Simulation summary

## hexagonal zirconium germanide (Zr5Ge4) (space group P63/mcm, hexagonal)
r2SCAN results
average interband ε₂ between 800 and 2500 nm: 25

## hexagonal La3Mg2Pt3 intermetallic (space group P63/mcm, hexagonal)
r2SCAN results
average interband ε₂ between 800 and 2500 nm: 45